Ba3NbAs3O (space group Pnma) by r²SCAN+rVV10 => volume of the unit cell (Z = 4) 1013 Å³, volume per atom 31.65 Å³
CsSrInI6 (space group No. 149) by PBEsol => volume of the unit cell 460.4 Å³, number of atoms in the cell 9, volume per atom 51.16 Å³
BaRaCaWO6 (space group No. 216) by PBEsol+D3(BJ) => volume of the unit cell (40 atoms) 580.0 Å³, volume per atom 14.50 Å³
CsLuS2 (space group No. 122) by HSE06 => volume of the unit cell 589.9 Å³, number of atoms in the cell 16
Hf2SnSb3 (space group No. 11) by r²SCAN+rVV10 => volume of the unit cell 280.6 Å³, number of formula units Z 2
La2Cu2Sn (space group Cmmm) by PBEsol => volume of the unit cell (Z = 2) 231.8 Å³, volume per atom 23.18 Å³
YRh2P (space group No. 63) by r2SCAN => volume of the unit cell (Z = 4) 271.8 Å³
TaNiRuIr (space group No. 47) by r2SCAN => volume of the unit cell (Z = 1) 55.36 Å³, volume per atom 13.84 Å³